Calculated properties

orthorhombic Sr3RhSn3 [Imm2] by DFT (r2SCAN) => net magnetization 0.0 Bohr magnetons per atom
cubic Sr2GaOsO6 [Fm-3m] by r²SCAN shifted to the HSE06 gap => α_dir(589 nm) 0.00 per μm, ideal solar cell efficiency for a 0.5 μm thick absorber with direct absorption only 5.9 %